{"compound": "ScIrGa₄Al", "space_group": "P4/mmm", "method": "r2SCAN", "calculated band-gap energy (incl. SOC) [eV]": 0.00}
{"compound": "zinc (Zn)", "space_group": "R3̄m", "experiment": "Zn (P63/mmc): plasma energy 10.01 eV", "method": "r2SCAN", "ħω_p [eV]": 8.91, "Fermi-surface rms average of v_F [×10⁵ m/s]": 15.4, "product of resistivity and mean free path [×10⁻¹⁶ Ω m²]": 9.85, "minimum unscreened plasma frequency [eV]": 8.24, "largest principal value of ω_p [eV]": 10.11, "electrical resistivity times electron mean free path (ρ·λ) for transport along the best axis [×10⁻¹⁶ Ω m²]": 8.41}
{"compound": "CsRbGeSe₂S", "space_group": "C2/m", "method": "r2SCAN+rVV10", "hole eff. mass (b direction) [m0]": 1.2, "effective mass of holes at 16° to the c-axis [m0]": 3.4, "hole effective mass m_h* at 16° from the (100) normal [m0]": 6.3}
{"compound": "BaEuI₂Br₂", "space_group": "P2/c", "method": "r2SCAN+rVV10", "Eu quadrupolar coupling constant C_Q (absolute value) [MHz]": 124, "highest Eu NQR frequency [MHz]": 36.8, "iodine electric field gradient (V_zz) [×10²¹ V/m²]": 9.02, "I-site field-gradient asymmetry parameter": 0.95, "I quadrupolar coupling constant C_Q (absolute value) [MHz]": 150, "highest I NQR frequency [MHz]": 40.0}
{"compound": "BaGdAgSe₃", "space_group": "Cmcm", "method": "r2SCAN+rVV10", "mean Gd spin magnetic moment including the spin polarization it induces [μ_B]": 7}
{"compound": "cubic ScSe(100) deposited on cubic HoS(100)", "method": "r2SCAN+rVV10", "work of separation [J/m²]": 1.44, "shortest distance across the interface [angstrom]": 2.60, "work function difference (film minus the substrate) [eV]": 0.569}
{"compound": "PmGaTeO₆", "space_group": "P3̄1c", "method": "r2SCAN", "cell volume per atom [A^3/atom]": 12.9}
{"compound": "Rb₃UF₇", "space_group": "Cm", "method": "r2SCAN+U", "ΔE_hull [meV/atom]": 16, "crystallographic density D_x [g/cc]": 4.38}
{"compound": "CaTiIrGa", "space_group": "F4̄3m", "method": "SCAN", "remark": "doubtful", "reciprocal of the direction-averaged inverse hole effective mass [m0]": 0.915}
{"compound": "RbCmS4", "space_group": "P4/nbm", "method": "HSE06", "calculated band-gap energy [eV]": 2.11}
{"compound": "La5Sn3C", "space_group": "P63/mcm", "method": "r2SCAN", "partial DOS of La 5d states at E_F per eV and La atom": 0.68, "partial DOS of La 4f states at E_F per eV and La atom": 0.082, "partial DOS of Sn 5s states at E_F per eV and Sn atom": 0.009, "partial DOS of Sn 5p states at E_F per eV and Sn atom": 0.73, "partial DOS of C 2p states at E_F per eV and C atom": 0.37}
{"compound": "Y3RhAl3Sn2", "space_group": "P-62m", "method": "r2SCAN", "N(E) within ~0.2 eV of E_F [states/eV per atom]": 0.267}
{"compound": "argutite (germanium dioxide)", "system": "uniaxially strained by -0.8% along [001]", "method": "LDA", "total energy per atom referenced to zero strain [meV/atom]": 0.770, "uniaxial tensile stress (negative in compression) [GPa]": -3.287}
{"compound": "ScIrGa₂", "space_group": "Cmcm", "system": "P = 4.5 GPa", "method": "LDA", "N(E) within ~0.2 eV of E_F [states/eV per atom]": 0.599}
{"compound": "Zr₄CoNi", "space_group": "I422", "system": "neutral Zr vacancy (V_Zr), calculated in a cell of 24 atoms", "method": "LDA", "N(E) within ~0.4 eV of E_F [states/eV per atom]": 1.219}
{"compound": "Mg₂Mn₃VS₈", "space_group": "C2/m", "method": "r2SCAN", "formation energy from the elements [eV per atom]": -1.14}
{"compound": "cubic rubidium nickel fluoride", "method": "r2SCAN+U and HSE06", "high-frequency dielectric constant": 2.42, "lattice contribution to the static dielectric constant": 3.36, "refractive index n": 1.55, "birefringence": 0.000, "sub-bandgap reflectance": 0.047, "electronic dipole polarizability [Å³ per formula unit]": 5.20}
{"compound": "cadmium tetraphosphide (CdP₄)", "space_group": "P2₁/c", "method": "revPBE", "formation energy from the elements [eV per atom]": -0.08}
{"compound": "AlSeCl₇", "space_group": "P1", "method": "r2SCAN+rVV10", "m_e* at 16° from the ab-plane normal [m0]": 9.6, "electron effective mass at 16° from the a axis [m0]": 19, "electron effective mass m* along a direction tilted 3° from the reciprocal axis b* [m0]": 37}
{"compound": "ordered RuI₂.₅Br₀.₅", "space_group": "Amm2", "method": "r2SCAN+rVV10", "absorption cross section per particle volume (C_abs/V) for a small sphere immersed in water, 400 to 700 nm [μm²/μm³]": 13, "absorption cross section per particle volume (C_abs/V) for a small sphere immersed in water, 700 to 1350 nm [μm²/μm³]": 2.0}
{"compound": "ScAu2Zn3", "space_group": "P6/mmm", "method": "r2SCAN", "hyperbolic bandwidth [eV]": 0.00, "absorptive part ε_2 of the interband dielectric function averaged from 800 to 2500 nm": 52}
{"compound": "AgCuMgSiS₄", "space_group": "I4̄", "method": "PET-OMAD-S+D3(BJ) (machine-learned potential)", "remark": "without LO-TO splitting", "highest phonon wavenumber at q = 0 (without LO–TO splitting) [cm-1]": 507}
{"compound": "Zr₂NS", "space_group": "P6₃/mmc", "method": "r2SCAN", "remark": "metallic, and in good metals electrons carry most of the heat", "electronic contribution to the thermal conductivity at 300 K (Wiedemann–Franz law) [W/mK]": 26, "bulk-to-shear modulus ratio": 1.71, "longitudinal sound velocity [km/s]": 7.07, "v_t [km/s]": 4.05, "average elastic wave velocity v_m [km/s]": 4.50, "characteristic Debye temperature Θ [K]": 543, "minimal lattice thermal conductivity (k_min) [W/mK]": 1.4}
{"compound": "K₂CaYbP₂", "space_group": "P4̄m2", "method": "r2SCAN+rVV10", "formation energy from the elements [eV per atom]": -0.96}
{"compound": "Cu₅Ga", "space_group": "Cmmm", "system": "+1% (001) biaxial strain", "method": "PET-OMat-S (machine-learned potential)", "total energy per atom referenced to zero strain [meV/atom]": 0.762, "mean in-plane stress σ_∥ (positive = tensile) [GPa]": 0.966}
{"compound": "Ti₈AgZn₃", "space_group": "P4/mmm", "method": "r2SCAN", "modulus of rigidity (G) [GPa]": 57.1, "Young modulus [GPa]": 148, "transverse contraction ratio": 0.30, "crystallographic density D_x [g/cc]": 5.82, "inverse volume compressibility [GPa]": 122, "universal anisotropic index": 3.4}
{"compound": "Nb₅Mo", "space_group": "P4/mmm", "system": "Mn dopant on a Nb site (Mn_Nb) (site 1 of 3), 1-in-20 replacement", "method": "r2SCAN+rVV10", "N(E) within ~0.4 eV of E_F [states/eV per atom]": 1.059}
{"compound": "BaPtAuBi₂", "system": "(100) thin film, approximately 10 Å thick, indexed in the ordered unit cell, with P on the outermost Bi sites", "method": "PBEsol", "average distance from each atom to its closest neighbor [angstrom]": 2.714, "thickness between the outermost atoms [angstrom]": 8.182, "nearest-neighbor distance between a substituted site and the rest of the film [angstrom]": 2.285}
{"compound": "HfZrPtTe₆", "space_group": "P3m1", "system": "neutral Te vacancy (V_Te) (site 2 of 6), calculated in a cell of 36 atoms", "method": "r2SCAN", "remark": "doubtful: the average over energy may be far from the value at the Fermi level itself, and can even change the other way", "N(E) within ~0.4 eV of E_F [states/eV per atom]": 0.314}
{"compound": "Rb₂LiCrI₆ (101̄0)", "space_group": "P3̄m1", "system": "slab thickness = 20.5 Å", "method": "r2SCAN+rVV10", "net magnetic moment μ [μB per atom]": 0.30}
{"compound": "K₅AuP₂", "space_group": "P6₃/mmc", "system": "holes", "method": "r2SCAN + spin-orbit coupling", "remark": "The undoped crystal's own electrons and holes change the coefficient by 10 μV/K or more up to 10¹⁸ per cm³ at 600 K and up to 10¹⁹ at 900 K, and the second set's often at heavier doping and lower temperature too. Those values, of which some even have their sign reversed, hang on the gap, and on giving electrons and holes the same relaxation time. r2SCAN usually makes a gap too narrow. HSE06 gives these bands a gap of 1.23 eV", "S (900 K, doping 1e+18 cm⁻³) [uV/K]": -374, "S (900 K, doping 1e+19 cm⁻³) [uV/K]": 441, "S (900 K, doping 1e+20 cm⁻³) [uV/K]": 402, "S (900 K, doping 1e+21 cm⁻³) [uV/K]": 201}
{"compound": "thorium tellurite (Th(TeO₃)₂)", "space_group": "P2₁/c", "method": "r2SCAN", "net magnetic moment μ [μB per atom]": 0.00}